Within PBEsol+DMFT, GdCoPb$_{5}$ in P4/mmm (ε$_{biax}$ = -1% in the (001) plane) is found to have a Sommerfeld constant of 17.521 mJ/(mol K²). The (110) facet of CrNi$_{5}$ in P4/mmm (3.5 Å thin film) was studied in PBEsol+DMFT, where its Sommerfeld constant equals 120.72 mJ/(mol K²). Ti$_{2}$PtAl$_{3}$ in P6$_{3}$/mmc was studied in PBEsol+DMFT, where its Sommerfeld constant equals 20.460 mJ/(mol K²). CaPd$_{2}$P$_{4}$ in I4/mmm was studied in PBEsol+DMFT, where its Sommerfeld constant equals 1.232 mJ/(mol K²).